First-principles data

When TiHf3O8 (space group Cmmm, orthorhombic) is calculated with SevenNet-0 (machine-learned potential), the cell volume is 292.9 Å³ and the number of atoms in the cell is 24.
We ran PET-OMat-S (machine-learned potential) on NiFe2Si (space group F-43m, cubic) and found that its volume of the conventional unit cell is 178.9 Å³ and its number of formula units Z is 4.
We ran r2SCAN on K3As11 (space group C2, monoclinic) and found that its volume of the conventional unit cell (28 atoms) is 964.3 Å³.
When RaGe2Br6 (space group P4/mmm, tetragonal) is calculated with r²SCAN+rVV10, the conventional cell volume (Z = 1) is 323.1 Å³.
When breithauptite (NiSb) is calculated with PET-OMat-S (machine-learned potential), the volume of the conventional unit cell (4 atoms) is 69.91 Å³ and the volume per atom is 17.48 Å³.
We ran MACE-MPA-0 (machine-learned potential) on La2FeMo3C4 (space group C222) and found that its unit cell volume is 297.6 Å³, its number of formula units Z is 2 and its volume per atom is 14.88 Å³.
We ran PBEsol on W3VZr2 (space group P4/mmm, tetragonal) and found that its volume of the unit cell (6 atoms) is 101.2 Å³ and its volume per atom is 16.86 Å³.
We ran PET-OMat-S (machine-learned potential) on Ga2In5Sb7 (space group I-4m2, tetragonal) and found that its unit cell volume is 970.0 Å³ and its number of atoms in the cell is 28.
We ran r²SCAN+rVV10 on RuB4 (space group Pmmn, orthorhombic) and found that its unit cell volume is 80.40 Å³, its number of formula units Z is 2 and its volume per atom is 8.040 Å³.
When HgCs2I4 (space group P2_1/m, monoclinic) is calculated with r2SCAN, the unit cell volume is 706.2 Å³ and the number of formula units Z is 2.
We ran r2SCAN on ZrVC (space group I-42d) and found that its unit cell volume is 335.4 Å³ and its number of atoms in the cell is 24.
We ran PET-OMat-S (machine-learned potential) on In5GaN6 (space group P3m1, trigonal) and found that its unit cell volume (12 atoms) is 184.6 Å³.
When Cd2NaCsSb2 (space group P-3m1, trigonal) is calculated with r²SCAN+D3(BJ)-ATM, the unit-cell volume is 192.5 Å³ and the number of formula units Z is 1.
We ran r²SCAN+rVV10 on Sr2C4O4N4 (space group P1, triclinic) and found that its unit cell volume is 165.2 Å³ and its number of formula units Z is 1.
When Cu4Na3S4 (space group P2/m, monoclinic) is calculated with PBEsol, the unit-cell volume (11 atoms) is 190.7 Å³ and the volume per atom is 17.34 Å³.
We ran r2SCAN on Ca2MgZn (space group Fm-3m) and found that its unit cell volume is 440.6 Å³ and its number of atoms in the cell is 16.
We ran r²SCAN+rVV10 on PuCu2RbBr6 (space group R-3, rhombohedral) and found that its cell volume (hexagonal axes, Z = 3) is 1053 Å³.
We ran r2SCAN on Rb3O4F (space group I4/mmm) and found that its conventional cell volume is 323.7 Å³ and its number of formula units Z is 2.
We ran r²SCAN+rVV10 on Ga2SrTe4 (space group I-4, tetragonal) and found that its unit cell volume (14 atoms) is 475.9 Å³.
When W2Ru2CN (space group Pm) is calculated with r²SCAN+SOC, the conventional cell volume is 69.82 Å³ and the number of formula units Z is 1.
We ran r2SCAN on In2Zn2F7 (space group C2/m, monoclinic) and found that its unit cell volume is 295.9 Å³ and its number of atoms in the cell is 22.
When Ni2PtRh2Co3 (space group Cm, monoclinic) is calculated with r2SCAN, the cell volume V (16 atoms) is 197.0 Å³.
When AlGa3 (space group P4/mmm, tetragonal) is calculated with PBE, the unit cell volume (4 atoms) is 72.75 Å³.
We ran MACE-MPA-0 (machine-learned potential) on SnNi3Sc2Ge (space group Pm, monoclinic) and found that its conventional cell volume is 224.9 Å³ and its number of formula units Z is 2.